Computed values

According to ensemble Monte Carlo (on r²SCAN's valleys corrected by HSE06, with an input set by hand), rhombohedral AlSiTe [R-3m, #166] (bands: hse06, direction: fastest, kelvin: 300, field: 20, length: 50, mass: 0.24) (remark: with an input chosen by hand) has an electron vd (20 kV/cm) of 0.701 10⁷ cm/s, an electron ⟨E⟩ at 20 kV/cm of 0.059 eV, an electron ⟨v⟩ over the first 50 nm travelled at F = 20 kV/cm of 0.62 10⁷ cm/s and a MC-simulated electron mobility μn along the applied field of 510 cm2/V·s.